Calculated properties

optB88-vdW predicts that In₃As₂Sb [Imm2] has a unit cell volume of 379.7 Å³ and a number of formula units Z of 2.
PET-OMat-S (machine-learned potential) gives TiNb₅Cr₂C₄ [Pm] a conventional cell volume of 156.2 Å³ and a number of atoms in the cell of 12.
r2SCAN+rVV10 predicts that LiCuTe [P4/nmm] has a cell volume (Z = 2) of 112.6 Å³.
r2SCAN gives BaSrCa₂Si₂ [Pmc2₁] a cell volume V of 381.0 Å³ and a number of formula units Z of 2.
HSE06 gives ScAl₂ [P6/mmm] a cell volume (Z = 1) of 54.65 Å³ and a volume per atom of 18.22 Å³.
PBE predicts that rock-salt lanthanum monotelluride [Fm3̄m] has a unit cell volume (Z = 4) of 272.1 Å³.
SevenNet-l3i5 (machine-learned potential) gives SnTiO2 [P-6] a volume of the unit cell of 175.3 Å³, a number of atoms in the cell of 12 and a volume per atom of 14.61 Å³.
PBEsol gives Rb₃Tl₂AgO₂S [P4̄m2] a cell volume (9 atoms) of 264.6 Å³.